{"formula": "ScAgS2", "sg": "P-3m1, #164", "xc": "DFT (LDA)", "remark": "without LO-TO splitting", "top zone-centre optical mode [1/cm]": 320}
{"formula": "BaSr3Hf4O12", "sg": "Amm2", "xc": "MACE-MPA-0 (machine-learned potential)", "remark": "without LO-TO splitting", "top zone-centre optical mode [1/cm]": 775}
{"formula": "MgScCu", "sg": "P-62m, #189", "xc": "DFT-PBEsol", "remark": "without LO-TO splitting", "top zone-centre optical mode [1/cm]": 307}
{"formula": "In2AlAs3", "sg": "Cmc2_1, #36", "xc": "DFT-PBEsol", "remark": "without LO-TO splitting", "top zone-centre optical mode [1/cm]": 342}
{"formula": "Ba2MgCd3Ge4", "sg": "C222", "case": "-1% biaxial strain in the (001) plane", "xc": "PET-OMAD-S (machine-learned potential)", "remark": "without LO-TO splitting", "top zone-centre optical mode [1/cm]": 240}
{"formula": "InSbSe4", "sg": "C2/m, #12", "xc": "PET-OMAD-S (machine-learned potential)", "remark": "without LO-TO splitting", "top zone-centre optical mode [1/cm]": 214}
{"formula": "ScTaO4 (scandium tantalate)", "sg": "I4_1md, #109", "xc": "DFT-r2SCAN", "remark": "without LO-TO splitting", "top zone-centre optical mode [1/cm]": 846}
{"formula": "CdHg2Zn2Se5", "sg": "R3m", "case": "+1.2% biaxial strain in the (0001) plane", "xc": "DFT-PBEsol", "remark": "without LO-TO splitting", "top zone-centre optical mode [1/cm]": 219}